Simulation summary

PBE run on AsNbO4 in P-4m2 finished: unit cell volume = 68.37 Å³, number of formula units Z = 1